Compound, Symmetry, Method, Result
ThCr2Si2-type BaRu₂As₂, -, DFT-PBE, unit cell volume 217.0 Å³; number of atoms in the cell 10; volume per atom 21.70 Å³
AgZn₃GaS₅, P1, DFT (r2SCAN), unit-cell volume (20 atoms) 407.2 Å³
HfN, P6₃/mmc, DFT (r2SCAN), unit cell volume (4 atoms) 48.24 Å³; volume per atom 12.06 Å³
rock salt TaC, -, DFT-PBEsol, unit cell volume 87.51 Å³; number of atoms in the cell 8